Calculated properties

When Cd vacancy in MgCdTe2 in Pmc21 (in the growth that favours it most) is calculated with r2SCAN+rVV10 with HSE06 band edges (remark: further charges may be stable), the formation energy with Fermi level at valence band top (charge +4) is 2.60 eV, the formation energy with Fermi level at valence band top (charge +3) is 1.90 eV, the formation energy with Fermi level at valence band top (charge +2) is 1.66 eV, the formation energy with Fermi level at valence band top (charge 0) is 2.41 eV, the formation energy with Fermi level at valence band top (charge -1) is 2.69 eV and the formation energy with Fermi level at valence band top (charge -2) is 3.81 eV. When F on O's site in SrGa2Si2O8 in P21/c (site 4e at 0.27 0.64 0.01, in the growth that favours it most) is calculated with r2SCAN with HSE06 band edges, the formation energy with Fermi level at valence band top (charge +1) is -2.25 eV, the formation energy with Fermi level at valence band top (charge 0) is 2.57 eV and the formation energy with Fermi level at valence band top (charge -1) is 6.59 eV. When Sm(Y) in CuYBaSe3 in Cmcm (in the growth that favours it most) is calculated with r2SCAN+rVV10 with HSE06 band edges, the formation energy with Fermi level at valence band top (charge 0) is 0.09 eV. When Al(Mg) in ZnMg2Te3 in Cc (site 4a at 0 0.08 0, in the growth that favours it most) is calculated with r2SCAN+rVV10 with HSE06 band edges, the formation energy with Fermi level at valence band top (charge +1) is -1.27 eV and the formation energy with Fermi level at valence band top (charge -1) is 3.73 eV. When K(Ba) in Ba2Si3O8 in P21/c (site 4e at 0.08 0.23 0.11, in the growth that favours it most) is calculated with r2SCAN with HSE06 band edges (remark: further charges may be stable), the formation energy with Fermi level at valence band top (charge 0) is 1.23 eV and the formation energy with Fermi level at valence band top (charge -1) is 3.04 eV. We ran r2SCAN with HSE06 band edges on O(N) in BeZnGe2N4 in I-4 (in equilibrium with the phases into which the crystal would decompose) and found that its formation energy with Fermi level at valence band top (charge +1) is -0.48 eV and its formation energy with Fermi level at valence band top (charge -1) is 5.96 eV. When Ti(V) in VO5P in P4/n (in the growth that favours it most) is calculated with r2SCAN+rVV10 with HSE06 band edges (remark: further charges may be stable), the formation energy with Fermi level at valence band top (charge +2) is 0.95 eV, the formation energy with Fermi level at valence band top (charge +1) is 1.51 eV, the formation energy with Fermi level at valence band top (charge 0) is 2.04 eV and the formation energy with Fermi level at valence band top (charge -1) is 2.97 eV. When Pb on Bi's site in La4Bi2S9 in Pnma (site 4c at 0.43 0.25 0.44, in the growth that favours it most) is calculated with r2SCAN+rVV10 with HSE06 band edges (remark: further charges may be stable), the formation energy with Fermi level at valence band top (charge +1) is 0.71 eV and the formation energy with Fermi level at valence band top (charge -1) is 1.25 eV. When In vacancy in InGa3O6 in P-1 (in the growth that favours it most) is calculated with r2SCAN with HSE06 band edges, the formation energy with Fermi level at valence band top (charge +3) is 4.25 eV, the formation energy with Fermi level at valence band top (charge +1) is 4.78 eV, the formation energy with Fermi level at valence band top (charge -2) is 9.62 eV and the formation energy with Fermi level at valence band top (charge -3) is 12.38 eV. We ran r2SCAN+rVV10 with HSE06 band edges on K(i) in AuK5P2 in P63/mmc (in the growth that favours it most) and found that its formation energy with Fermi level at valence band top (charge +1) is -0.42 eV and its formation energy with Fermi level at valence band top (charge 0) is 0.76 eV. When N(Se) in Ge4Se9 in Pca21 (site 4a at 0.18 0.54 0.81, in the growth that favours it most) is calculated with r2SCAN+rVV10 with HSE06 band edges (remark: further charges may be stable), the formation energy with Fermi level at valence band top (charge +2) is 3.04 eV, the formation energy with Fermi level at valence band top (charge +1) is 2.67 eV, the formation energy with Fermi level at valence band top (charge 0) is 3.41 eV and the formation energy with Fermi level at valence band top (charge -1) is 3.90 eV. When F(O) in Cd5OS4 in I-4m2 (in the growth that favours it most) is calculated with r2SCAN with HSE06 band edges (remark: further charges may be stable), the formation energy with Fermi level at valence band top (charge +1) is -1.62 eV. When In(Sn) in SnPbTe2 in R3m (in the growth that favours it most) is calculated with r2SCAN+rVV10 with HSE06 band edges, the formation energy with Fermi level at valence band top (charge +1) is -0.07 eV and the formation energy with Fermi level at valence band top (charge -1) is 0.48 eV. When H(i) in CuBiOSe in P4/nmm (in the growth that favours it most) is calculated with r2SCAN with HSE06 band edges (remark: further charges may be stable), the formation energy with Fermi level at valence band top (charge +1) is 0.95 eV and the formation energy with Fermi level at valence band top (charge -1) is 3.03 eV. When Li(Mg) in CuMgP in Pnma (in the growth that favours it most) is calculated with r2SCAN with HSE06 band edges, the formation energy with Fermi level at valence band top (charge 0) is 0.10 eV and the formation energy with Fermi level at valence band top (charge -1) is 0.11 eV. We ran r2SCAN with HSE06 band edges on Al(Zn) in ordered Cd0.2Zn0.8Se0.8S0.2 in Imm2 (site 4d at 0 0.4 0.02, in the growth that favours it most) and found that its formation energy with Fermi level at valence band top (charge +1) is -1.39 eV and its formation energy with Fermi level at valence band top (charge 0) is 0.88 eV. We ran r2SCAN with HSE06 band edges on O vacancy in AgIr(SO4)2 in C2/m (site 4i at 0.29 0 0.89, in the growth that favours it most) (remark: further charges may be stable) and found that its formation energy with Fermi level at valence band top (charge 0) is 0.83 eV. When Cl on O's site in alpha-quartz-type GaAsO4 in P3121 (site 6c at 0.1 0.7 0.79, in the growth that favours it most) is calculated with r2SCAN with HSE06 band edges, the formation energy with Fermi level at valence band top (charge +1) is -1.57 eV, the formation energy with Fermi level at valence band top (charge 0) is 2.59 eV and the formation energy with Fermi level at valence band top (charge -1) is 6.50 eV. When As(Te) in Ga2Te5 in I4/m (site 8h at 0.19 0.33 0, in the growth that favours it most) is calculated with r2SCAN+rVV10 with HSE06 band edges, the formation energy with Fermi level at valence band top (charge 0) is 1.20 eV and the formation energy with Fermi level at valence band top (charge -1) is 1.21 eV. We ran r2SCAN with HSE06 band edges on Zn(Cu) in Zn2Cu2Ca3As4 in P-3m1 (in the growth that favours it most) and found that its formation energy with Fermi level at valence band top (charge +1) is 0.50 eV and its formation energy with Fermi level at valence band top (charge 0) is 1.14 eV. We ran r2SCAN with HSE06 band edges on Cu(i) in zincite (ZnO) (in the growth that favours it most) and found that its formation energy with Fermi level at valence band top (charge +2) is 0.14 eV and its formation energy with Fermi level at valence band top (charge 0) is 3.22 eV. We ran r2SCAN with HSE06 band edges on F(O) in Sr3P6O6N8 in P-3 (in equilibrium with the phases into which the crystal would decompose) (remark: further charges may be stable) and found that its formation energy with Fermi level at valence band top (charge +1) is -0.30 eV, its formation energy with Fermi level at valence band top (charge 0) is 3.11 eV and its formation energy with Fermi level at valence band top (charge -1) is 5.78 eV. When Se vacancy in AgGa2AsSe2 in I-4m2 (in the growth that favours it most) is calculated with r2SCAN+rVV10 with HSE06 band edges, the formation energy with Fermi level at valence band top (charge +2) is 2.18 eV, the formation energy with Fermi level at valence band top (charge +1) is 2.39 eV, the formation energy with Fermi level at valence band top (charge 0) is 1.68 eV, the formation energy with Fermi level at valence band top (charge -1) is 2.31 eV and the formation energy with Fermi level at valence band top (charge -2) is 3.33 eV. We ran r2SCAN with HSE06 band edges on Vac(S) in Al2CS in P-4m2 (in the growth that favours it most) (remark: further charges may be stable) and found that its formation energy with Fermi level at valence band top (charge +2) is -0.14 eV and its formation energy with Fermi level at valence band top (charge +1) is 0.71 eV.